Simulation summary

DFT-PBEsol gives tin molybdenum selenide (SnMoSe₄) (space group I4̄) a frequency of the lowest Γ-point optical mode (negative values denote imaginary frequencies) of 16.97 1/cm.
DFT-PBEsol predicts that A15 V₃Au (space group Pm3̄n) has a crystallographic density D_x of 10.47 g/cm³, an average nearest-neighbour interatomic distance of 2.474 Å, a unit-cell parameter a of 4.805 Å and a ⟨d_NN⟩ (V site, 14-fold coordination) of 2.792 Å. Measurements on it find a = 4.876 Å (A15).
DFT-r2SCAN gives thallium rhenium selenide (Tl₂Re₃Se₆) (space group C2/c) a net magnetization of 0.00 μ_B/atom.
r2SCAN+rVV10 gives calcium phosphide (Ca₅P₈) (space group C2/m) (remark: without LO-TO splitting) a maximum zone-center phonon frequency (no LO-TO splitting) of 469 1/cm.
rev-vdW-DF2 predicts that CsBrF (space group I4/mmm) has a crystallographic density D_x of 4.22 g/cm³ and an E_hull (compound itself excluded from the hull) of -22 meV atom⁻¹.
PBE-D3 predicts that HF with added CF₃CO₂H (15000 Pa, 120 °C) (remark: the pressure is the additive's, beside 1,000 Pa of HF) has an E_saddle (helper, nitride) of -0.63 eV, a fractional contribution of the additive to the nitride etch rate of 1, a log₁₀[ER_nitride/(nm/min)] of 2.59 and a log (base 10) of the selectivity factor for nitride of 8.08.
DFT (LDA) gives hafnium nickel germanide (HfNiGe) (space group F4̄3m) a mean atomic volume of 15.7 Å³ per atom.
DFT-r2SCAN gives V2Fe4ZnGe (space group P4/mmm) a crystallographic density D_x of 8.00 g/cm³, an E_hull (compound itself excluded from the hull) of 148 meV atom⁻¹, an E_coh of 4.19 eV atom⁻¹ and a total DOS at the Fermi energy of 0.36 per eV per atom.